Formula; Space group; System; Method; Result
Al2B2P3As; P3m1; applied [0001]–[11-20] shear of +1.5%; HSE06; computed band gap 0.67 eV
Ti4Mo2C3Sb3; C2/c; -; r2SCAN; "states at the Fermi level per eV per atom of its element (Ti 3d) 0.59; states at the Fermi level per eV per atom of its element (Mo 4d) 0.83; states at the Fermi level per eV per atom of its element (C 2p) 0.093; states at the Fermi level per eV per atom of its element (Sb 5s) 0.019; states at the Fermi level per eV per atom of its element (Sb 5p) 0.27"
TlHg5Cl11; C2/m; holes; r2SCAN+SOC; "highest power factor over relaxation time (300 K) 14 ×10¹⁰ W/(m K² s); highest power factor over relaxation time (600 K) 18 ×10¹⁰ W/(m K² s); highest power factor over relaxation time (900 K) 20 ×10¹⁰ W/(m K² s)"
BaB12H12; P31c; neutral H monovacancy, H-rich chemical potential, lattice site 6c, frac. coords. [0.09, 0.42, 0.82]; r2SCAN; defect formation energy 2.08 eV
RbZnBe3F9; P-6c2; Al on Be's site; r2SCAN with HSE06 band edges; "transition level above valence band (+1/-1) 6.57 eV; transition level below conduction band (+1/-1) 2.23 eV"
Bi(SO4)F; Pnma; -; r2SCAN; "nearest neighbours (S–O) 1.45 Å; nearest neighbours (Bi–F) 2.21 Å"
YB2C2; P4/mbm; -; r2SCAN; "wavelength (dip in reflectance) 460 nm; reflectance (dip in reflectance) 20 %"
CsNaTe; P4/nmm; -; r2SCAN+rVV10; "computed least direct gap 2.69 eV; computed band gap with spin-orbit coupling 2.35 eV"